1. TiGa3 on In2AsP(001): r2SCAN meta-GGA interface energy 0.84 J/m²
2. magnesium cadmium sulfide (MgCd4S5) [#160], Li_{Cd} center, Wyckoff site 3a, x = 0, y = 0, z = 0.8: r²SCAN+rVV10 with HSE06 band edges unpaired electrons (charge +1) 0.00, unpaired electrons (charge 0) 1, unpaired electrons (charge -1) 0.00
3. C6H4BO2Br [#15]: r²SCAN+rVV10 energy above hull 245 meV/atom, cohesive energy 5.36 eV/atom, density 2.06 g/cm³
4. cadmium(II) telluride (CdTe), diffusion of interstitial N, zinc-blende, neutral charge state, unpaired electrons: 1: r2SCAN meta-GGA (remark: The search reached its limit of time before it had tried every likely hop, so a lower path is likelier than usual; this method missed its lab check) migration barrier (in all three dimensions) 0.88 eV
5. thallium neptunium tin chloride (TlNpSnCl6) [#163]: r²SCAN+rVV10 shifted to the HSE06 gap onset of direct absorption at 1 per μm 4.54 eV, computed onset above band gap 0.85 eV, onset of direct absorption at 10 per μm 4.92 eV, direct absorption at 589 nm 0.00 per μm, efficiency of an ideal solar cell 0.5 μm thick by direct absorption 0.1 %
6. SrNiCuAl5 [Imm2]: r2SCAN meta-GGA quadrupole coupling size (Ni) 4.37 MHz, highest NQR line (Ni) 2.51 MHz, field gradient Vzz (Cu) 0.54 ×10²¹ V/m², field gradient's asymmetry (Cu) 0.52, quadrupole coupling size (Cu) 2.89 MHz, highest NQR line (Cu) 1.51 MHz
7. tantalum cobalt phosphide (Ta4CoP) [#124]: r2SCAN meta-GGA plasma frequency 2.04 eV, rms Fermi velocity 2.34 ×10⁵ m/s, resistivity times mean free path 30.9 ×10⁻¹⁶ Ω m², lowest plasma frequency 1.91 eV, highest plasma frequency 2.27 eV, resistivity times mean free path along best axis 27.5 ×10⁻¹⁶ Ω m²
8. cubic Nb(110)/HfO2(110) (Pca2_1), fit 3: r²SCAN+rVV10 (remark: this method failed a lab check: work of separation) work of separation 2.31 J/m²
9. indium carbide (InC) [#164]: r²SCAN+rVV10 formation energy 0.0 eV per atom
10. cobalt germanide (Co3Ge) [#225]: r2SCAN meta-GGA magnetisation 1.15 T, spin polarisation at Fermi level -54 %
11. potassium monosilicide (KSi) [#142]: r2SCAN meta-GGA electron effective mass 0.41 electron masses
12. Sb2SeTe2 [#11]: DFT-LDA (remark: doubtful: it includes the strain energy of another functional's geometry) formation energy -0.1 eV per atom
13. VPd8Cu2 [C2/m]: r2SCAN meta-GGA electrons per atom (filled shells, V 3d) 3.6, band centre from the Fermi level (filled shells, V 3d) -2.17 eV, electrons per atom (filled shells, Pd 4d) 9.3, band centre from the Fermi level (filled shells, Pd 4d) -2.82 eV, electrons per atom (filled shells, Cu 3d) 9.8, band centre from the Fermi level (filled shells, Cu 3d) -2.13 eV
14. CdZnGe2Bi4 [#82]: DFT-LDA lowest optical phonon at the zone centre (negative if imaginary) 24.36 cm⁻¹
15. rubidium lutetium selenide (RbLuSe2) [#194]: r²SCAN+rVV10 distance to the next valence band 0.00 eV
16. Cs2Cu2IrO6 [R-3m]: r²SCAN+U wavelength (dip in reflectance) 590 nm, reflectance (dip in reflectance) 30 %